Cu$_2$HgS$_2$Se$_2$Sn in Fmm2; HSE; unit cell volume (Z = 4): 742.9 Å³; volume per atom: 23.21 Å³
Cu$_2$PbSe$_4$Zn in I$\bar{4}$2m; GGA-PBEsol; unit cell volume (16 atoms): 374.1 Å³
Cr$_2$HfIr$_2$Ti$_3$ in I4mm; optPBE-vdW; unit cell volume: 242.0 Å³; number of atoms in the cell: 16
MnNiSn in P6$_3$/mmc; r2SCAN+rVV10; unit cell volume (Z = 2): 90.25 Å³; volume per atom: 15.04 Å³
Na2PtO6 in R-3; PET-OMat-S+D3(BJ) (machine-learned potential); unit cell volume (hexagonal axes, Z = 3): 308.3 Å³
2H-tin(IV) sulfide; r2SCAN+rVV10; unit cell volume (3 atoms): 69.21 Å³
LaLiO2 in P63/mmc; HSE; unit cell volume (8 atoms): 141.6 Å³; volume per atom: 17.70 Å³
Al2AsSb in P-4m2; GGA-PBE; unit cell volume: 108.6 Å³; number of formula units Z: 1
TiAg5Hg in Pmma; r²SCAN; unit cell volume (Z = 4): 498.7 Å³
CrPtRb$_4$Se$_4$ in P2$_1$; GGA-PBE; unit cell volume: 636.8 Å³; number of atoms in the cell: 20
Be$_2$Cu$_5$In in P4/mmm; r²SCAN; unit cell volume: 93.20 Å³; number of atoms in the cell: 8
MoO$_{12}$Sc$_6$ in R$\bar{3}$; GGA-PBEsol; unit cell volume (hexagonal axes, 57 atoms): 634.5 Å³